Computed values

| formula | symmetry | case | functional | result |
|---|---|---|---|---|
| Hf6CO | P-31c | carbon 1s core state, reference: graphite, in space group 194 | r2SCAN | core-level binding energy referenced to the Fermi level 281.59 eV; shift in binding energy -2.81 eV; initial-state component of the XPS chemical shift -1.69 eV; screening contribution to ΔEB -1.12 eV |
| Ti2AlN MAX phase | - | nitrogen 1s core state, reference: TiN, in space group 225 | r2SCAN | core-level binding energy referenced to the Fermi level 397.35 eV; shift in binding energy 0.18 eV; initial-state component of the XPS chemical shift 0.04 eV; screening contribution to ΔEB 0.14 eV |
| CoInSn | Fddd | In 3d core level, reference: indium, in space group 139 | r2SCAN | core-level binding energy referenced to the Fermi level 443.82 eV; shift in binding energy -0.08 eV; initial-state component of the XPS chemical shift -0.12 eV; screening contribution to ΔEB 0.04 eV |
| A15 Cr3Ir | - | chromium 2p core state, reference: chromium, in space group 229 | r2SCAN | core-level binding energy referenced to the Fermi level 573.42 eV; shift in binding energy -0.84 eV; initial-state component of the XPS chemical shift -0.72 eV; screening contribution to ΔEB -0.11 eV |
| orthorhombic NiGe | Pnma | Ni 2p core level, reference: NiAl, in space group 221 | r2SCAN | core-level binding energy referenced to the Fermi level 853.08 eV; shift in binding energy 0.28 eV; initial-state component of the XPS chemical shift 0.30 eV; screening contribution to ΔEB -0.02 eV |
| CdI2-type zirconium(IV) telluride | - | tellurium 3d5/2 core state | HSE06 | core-level binding energy referenced to the Fermi level 569.26 eV |
| antiperovskite Ba3SnO | Pm-3m | barium 3d core state, reference: barium, in space group 229 | r2SCAN | core-level binding energy referenced to the Fermi level 780.22 eV; shift in binding energy -0.28 eV; initial-state component of the XPS chemical shift -0.72 eV; screening contribution to ΔEB 0.44 eV |
| Zr3TiN4 | Pm-3m | nitrogen 1s core state, reference: TiN, in space group 225 | r2SCAN | core-level binding energy referenced to the Fermi level 397.19 eV; shift in binding energy 0.02 eV; initial-state component of the XPS chemical shift 0.01 eV; screening contribution to ΔEB 0.00 eV |